TiGeMoO6 (Cmmm, No. 65) by r2SCAN+U -> cell volume V 375.5 Å³, number of atoms in the cell 36, volume per atom 10.43 Å³
SrPbCu2As2 (P-3m1, No. 164) by PET-OMat-S (machine-learned potential) -> cell volume V 133.8 Å³, number of formula units Z 1
CrCo5 (Cmmm, No. 65) by PET-OMat-S (machine-learned potential) -> cell volume V (Z = 2) 130.3 Å³
CSi7 (Cm, No. 8) by GGA-PBE -> cell volume V 280.9 Å³, number of atoms in the cell 16
MoV4 (I4/m) by GGA-PBEsol -> cell volume V (10 atoms) 133.9 Å³
Xe (Im-3m, No. 229) by MACE-MPA-0+D3(BJ) (machine-learned potential) -> cell volume V 127.8 Å³, number of atoms in the cell 2
In3Ga3WO12 (R3, No. 146) by PET-OMAD-S (machine-learned potential) -> cell volume V (hexagonal axes, Z = 3) 646.5 Å³
Ir6PbGe5 (R32, No. 155) by r²SCAN -> cell volume V (hexagonal axes, 36 atoms) 590.6 Å³
VIrNi (P6_3/mmc, No. 194) by SevenNet-0 (machine-learned potential) -> cell volume V (6 atoms) 76.29 Å³
IrV3Te8 (C2/m) by r2SCAN+rVV10 -> cell volume V (48 atoms) 1247 Å³
RbScF2Br2 (P4/mmm) by GGA-PBEsol -> cell volume V (Z = 1) 148.2 Å³
CsHfF5 (P4/mmm, No. 123) by r²SCAN -> cell volume V (Z = 1) 151.5 Å³, volume per atom 21.65 Å³
LiTlS (P4/nmm, No. 129) by vdW-DF2 -> cell volume V (Z = 2) 147.1 Å³
Ba2Pt3AgSn4 (P-4m2, No. 115) by PET-OMat-S (machine-learned potential) -> cell volume V (Z = 1) 254.3 Å³, volume per atom 25.43 Å³
La4Ru (I4_1/amd, No. 141) by r²SCAN -> cell volume V (Z = 4) 692.6 Å³
KLaNb2O6 (P4/mmm, No. 123) by MACE-MPA-0 (machine-learned potential) -> cell volume V 134.9 Å³, number of atoms in the cell 10
Cu2HgSiS2Se2 (P1) by r²SCAN -> cell volume V (Z = 1) 166.5 Å³
Fr2MnFeCl6 (P-3m1, No. 164) by r2SCAN+U+rVV10 -> cell volume V 281.6 Å³, number of formula units Z 1
TiZrN2 (P4/mmm) by rev-vdW-DF2 -> cell volume V 43.57 Å³, number of atoms in the cell 4
La2Cr2Co12Si3 (R-3m) by r²SCAN -> cell volume V (hexagonal axes, Z = 3) 743.3 Å³
Mg5S4Se (R3m) by GGA-PBEsol -> cell volume V (hexagonal axes, 30 atoms) 696.4 Å³, volume per atom 23.21 Å³
Zr6Mn7 (R-3m, No. 166) by MACE-MPA-0 (machine-learned potential) -> cell volume V (hexagonal axes) 640.3 Å³, number of atoms in the cell 39, volume per atom 16.42 Å³
(H2S)(Br2) (Imm2, No. 44) by r2SCAN+rVV10 -> cell volume V (Z = 2) 207.3 Å³, volume per atom 20.73 Å³
InGa3N3As (P3m1) by HSE -> cell volume V 119.3 Å³, number of formula units Z 1
HfO (P-62m, No. 189) by GGA-PBEsol -> cell volume V (Z = 3) 73.49 Å³, volume per atom 12.25 Å³
RbGaH2 (Pnma, No. 62) by r²SCAN -> cell volume V (Z = 4) 317.0 Å³
AlIn2GaAs2P2 (Pmm2, No. 25) by GGA-PBEsol -> cell volume V (8 atoms) 191.9 Å³
C40 VSi2 (P6_422, No. 181) by GGA-PBE -> cell volume V (9 atoms) 115.0 Å³
CuMo3 (R-3m, No. 166) by SevenNet-0 (machine-learned potential) -> cell volume V (hexagonal axes, 12 atoms) 179.4 Å³
Y2RePt3Si4 (P-4m2, No. 115) by MACE-MPA-0 (machine-learned potential) -> cell volume V (10 atoms) 172.7 Å³, volume per atom 17.27 Å³
ScIn3GaN5 (R3m, No. 160) by PET-MAD-S 1.6 (machine-learned potential) -> cell volume V (hexagonal axes) 436.5 Å³, number of formula units Z 3
MgSiO3 (C2/m) by MACE-MPA-0 (machine-learned potential) -> cell volume V 188.6 Å³, number of formula units Z 4